Formula; Symmetry; Case; Method; Remark; Result
B2 GdAg; -; -; r2SCAN; -; largest spin moment within a sphere 7.26 μB
A15 Ti3Au; -; -; r2SCAN+D3(BJ)+SOC; -; density of states within about 0.4 eV of the Fermi level 0.965 states/eV per atom
Cu2ZnTiTe4; P-42m; -; r2SCAN; -; net moment 0.00 μB/atom
ZrInAl2; No. 119; -; r2SCAN; metallic, and in good metals electrons carry most of the heat; "electronic thermal conductivity by Wiedemann Franz at 300 K 66 W/(m K); bulk over shear modulus 1.31; longitudinal sound speed 5.99 km/s; transverse sound speed 3.69 km/s; mean sound speed 4.07 km/s; Debye temperature 454 K; minimum lattice thermal conductivity 1.0 W/(m K)"
Fe3Ge; No. 225; -; r2SCAN; "has imaginary modes; without LO-TO splitting"; top optical phonon 282 cm-1
Ta3Co2Ga3; No. 189; -; r2SCAN; -; volume 14.9 Å³/atom
MgTi2In2; No. 127; -; r2SCAN; -; log moment slope with log volume 1.89
tetragonal yttrium orthoniobate; -; +1.5% uniaxial strain along [001]; PBEsol; -; "lowest optical phonon at the zone centre (negative if imaginary) 97.20 cm⁻¹; mean electronic relative permittivity 4.824; long-wavelength refractive index (mean over directions) 2.196; birefringence (extraordinary less ordinary index) -0.060"
Cs4CaSn3Cl12; No. 229; -; HSE06; -; theoretical band gap 2.38 eV
RhS2O6F2; P-1; -; r2SCAN+rVV10; -; "Neel temperature 1.7 K; mean field temperature 3.3 K; Curie Weiss temperature -0.63 K"
MgZrAu4; No. 12; -; r2SCAN; -; theoretical band gap 0.00 eV
K2NiRh2O6; No. 12; -; r2SCAN+U; -; "mean spins with what they induce (Ni) 2 μB; mean spins with what they induce (Rh) 1 μB"